tetragonal W2RuAg intermetallic (P4/mmm) by PBEsol+DMFT => coefficient of the T-linear term in the electronic heat capacity 5.940 mJ/(mol K²)
trigonal calcium silver sulfide (CaAg2S2) (P-3m1) by harmonic phonons in HSE06 (as a correction to r2SCAN's) => HSE06 vibrational entropy S_vib at 298 K 194.5 J/(mol K), lattice heat capacity at 298 K from HSE06 harmonic phonons 118.5 J/(mol K), upper-to-lower edge frequency ratio of the lowest phonon band gap (HSE06, 1 if no gap) 1, highest zone-centre mode wavenumber from HSE06 neglecting LO/TO splitting 254 cm⁻¹, frequency of the most unstable phonon mode in HSE06 (negative, or 0 if all modes are stable) 0 cm⁻¹, lowest zone-center optical phonon frequency (HSE06, imaginary shown as negative) 76 cm⁻¹
Nb2CuZn (P4/mmm) by r²SCAN => energy above the convex hull 94 meV atom⁻¹, crystal binding energy relative to isolated atoms 4.57 eV per atom, electronic density of states at the Fermi level N(EF) 0.83 per eV per atom, unenhanced Sommerfeld coefficient γ 7.84 mJ/(mol K²), D_calc 8.51 g/cm^3
trigonal Ba3MgO9Sb2 (P-3m1) by r²SCAN => vibrational entropy S_vib at T = 50 K 21 J/(mol K), vibrational entropy S_vib at T = 100 K 87 J/(mol K), vibrational entropy S_vib at T = 200 K 225 J/(mol K), vibrational entropy S_vib at T = 298 K 336 J/(mol K), vibrational entropy S_vib at T = 600 K 568 J/(mol K), vibrational entropy S_vib at T = 1000 K 753 J/(mol K)
amorphous silicon potassium sodium oxide (Si0.61K0.3Na0.09O1.415) by r2SCAN+rVV10 (remark: a learned potential made the glass) => S_vib at T = 300 K 2.30 k_B per atom, ZPVE 87.6 meV atom⁻¹
orthorhombic AuAl intermetallic (Pnma) by r²SCAN => energy above the convex hull 5 meV atom⁻¹, crystal binding energy relative to isolated atoms 3.91 eV per atom, electronic density of states at the Fermi level N(EF) 0.23 per eV per atom, unenhanced Sommerfeld coefficient γ 1.10 mJ/(mol K²), D_calc 10.77 g/cm^3, E_form (SOC) -0.436 eV per atom [observed: AuAl (monoclinic B31, P21/m): density 10.7 g/cm³; AuAl (phase not stated): formation enthalpy -18.5 kcal/mol (298 K)]
tetragonal Sc8Sn intermetallic (I4/mmm) by r²SCAN => energy above the convex hull 66 meV atom⁻¹, crystal binding energy relative to isolated atoms 4.10 eV per atom, electronic density of states at the Fermi level N(EF) 1.19 per eV per atom, unenhanced Sommerfeld coefficient γ 25.29 mJ/(mol K²), D_calc 3.64 g/cm^3, E_form (SOC) -0.161 eV per atom
rhombohedral calcium cobalt oxide (Ca4CoO6) (R-3c) by r2SCAN+U => heat capacity at constant volume (50 K) 20 J/(mol K), heat capacity at constant volume (100 K) 81 J/(mol K), heat capacity at constant volume (200 K) 175 J/(mol K), heat capacity at constant volume (298 K) 219 J/(mol K), heat capacity at constant volume (600 K) 258 J/(mol K), heat capacity at constant volume (1000 K) 268 J/(mol K)
cubic CaLaInSn intermetallic (F-43m) by r²SCAN => energy above the convex hull 130 meV atom⁻¹, crystal binding energy relative to isolated atoms 3.58 eV per atom, electronic density of states at the Fermi level N(EF) 0.57 per eV per atom, unenhanced Sommerfeld coefficient γ 5.36 mJ/(mol K²), D_calc 5.76 g/cm^3, E_form (SOC) -0.665 eV per atom
tetragonal yttrium cobalt carbide (YCoC) (P4_2/mmc) by r²SCAN => energy above the convex hull 0.0 meV atom⁻¹, crystal binding energy relative to isolated atoms 5.86 eV per atom, electronic density of states at the Fermi level N(EF) 0.24 per eV per atom, unenhanced Sommerfeld coefficient γ 1.68 mJ/(mol K²), D_calc 5.79 g/cm^3 [observed: Sommerfeld coefficient 14.01 mJ/(mol K²)]
monoclinic As3La6S2Se (C2/m) by r2SCAN+rVV10 => energy above the convex hull 5 meV atom⁻¹, crystal binding energy relative to isolated atoms 5.77 eV per atom, electronic density of states at the Fermi level N(EF) 0.38 per eV per atom, unenhanced Sommerfeld coefficient γ 10.8 mJ/(mol K²), D_calc 5.97 g/cm^3
tetragonal iron palladium antimonide (Fe4Pd15Sb) (P4/mmm) by r²SCAN => energy above the convex hull 17 meV atom⁻¹, crystal binding energy relative to isolated atoms 4.33 eV per atom, electronic density of states at the Fermi level N(EF) 0.45 per eV per atom, unenhanced Sommerfeld coefficient γ 21.2 mJ/(mol K²), D_calc 10.92 g/cm^3, E_form (SOC) -0.192 eV per atom
hexagonal GeN3Ti4 (P6_3/mmc), element: Ge by r2SCAN, harmonic => upper-to-lower edge frequency ratio of the lowest phonon band gap (r2SCAN, 1 if no gap) 1.38, zero-point energy (ZPE) calculated with r2SCAN 65.6 meV atom⁻¹, r2SCAN vibrational entropy at 298 K 144.8 J/(mol K), mean vibration frequency of germanium atoms with the r²SCAN meta-GGA 154 cm⁻¹, ⟨F⟩_Ge (r²SCAN) 119 N/m, single-axis r.m.s. atomic displacement √⟨u²⟩ of Ge at T = 0 K (r2SCAN meta-GGA) 0.0419 Å
monoclinic silver manganese sulfide (Ag2MnS3) (Cc) by r²SCAN => vibrational entropy S_vib at T = 50 K 51.6 J/(mol K), vibrational entropy S_vib at T = 100 K 103.8 J/(mol K), vibrational entropy S_vib at T = 200 K 182.4 J/(mol K), vibrational entropy S_vib at T = 298 K 236.4 J/(mol K), vibrational entropy S_vib at T = 600 K 337.2 J/(mol K), vibrational entropy S_vib at T = 1000 K 412.8 J/(mol K)
hexagonal nickel zinc germanide (Ni6Zn2Ge) (P-62m) by r²SCAN => energy above the convex hull 100 meV atom⁻¹, crystal binding energy relative to isolated atoms 3.98 eV per atom, electronic density of states at the Fermi level N(EF) 0.71 per eV per atom, unenhanced Sommerfeld coefficient γ 15.12 mJ/(mol K²), D_calc 9.02 g/cm^3
rhombohedral CaO6Sr2Te (R-3) by r²SCAN => vibrational entropy S_vib at T = 50 K 23 J/(mol K), vibrational entropy S_vib at T = 100 K 70 J/(mol K), vibrational entropy S_vib at T = 200 K 160 J/(mol K), vibrational entropy S_vib at T = 298 K 232 J/(mol K), vibrational entropy S_vib at T = 600 K 384 J/(mol K), vibrational entropy S_vib at T = 1000 K 506 J/(mol K)